1. Ga4 Se3 Te1 [#160]: rev-vdW-DF2 average volume per atom 26.4 Å^3/atom
2. Ge1 Rh1 Ti1 [#62]: r2SCAN DOS at E_F 0.79 per eV per atom
3. Mg2 Sb2 Zn1 [#156]: r2SCAN modulus of rigidity 20.7 GPa, Young's modulus E 54.4 GPa, negative ratio of transverse to axial strain 0.31, theoretical density 4.81 g/cc, bulk modulus 48.6 GPa, elastic anisotropy (universal index) 1.3
4. B1 F1 S1 [#160]: r2SCAN+rVV10 average volume per atom 13.5 Å^3/atom
5. O20 Sn9 Ti1 [#12]: r2SCAN DOS effective mass m_d* of the conduction band 0.27 mₑ, electron effective density of states (Nc) at 300 K 3.5e+18 per cm³, E_CB2 − E_CB1 0.61 eV, m_h 1.6 mₑ, m*_DOS,h 1.6 mₑ, effective density of states in the valence band at 300 K 4.9e+19 per cm³
6. Ni1 Si1 V1(112) [#62]: r2SCAN surface formation energy 2.29 J m-2
7. As1 B1 O5 Pb1 [#144], valence-band holes: r2SCAN + spin-orbit coupling thermopower S with 1e+18 carriers/cm³ at 900 K 767 uV/K, thermopower S with 1e+19 carriers/cm³ at 900 K 569 uV/K, thermopower S with 1e+20 carriers/cm³ at 900 K 370 uV/K, thermopower S with 1e+21 carriers/cm³ at 900 K 173 uV/K
8. Al2 Hf1 Mg1 [#123], neutral magnesium on the hafnium site, periodic cell with 32 atoms: r2SCAN average outward displacement of the defect's nearest neighbors 0.005 Å, displacement d_max of the most displaced host atom 0.053 Å
9. Cd1 Nd1 O1 P1 [#166]: r2SCAN O quadrupolar coupling constant C_Q (absolute value) 1.21 MHz, highest pure quadrupole resonance frequency of oxygen 0.362 MHz
10. Fe9Ga7O24 [P1]: r2SCAN net magnetic moment μ 0.00 Bohr magnetons per atom
11. Y2Cu3Ga4Al [P-4m2]: r2SCAN mean ε2 over 800–2500 nm (interband only, no Drude term) 26
12. Ba1 Pd1 Sc2 Se4 [#63]: r2SCAN ΔE_f -1.76 eV atom⁻¹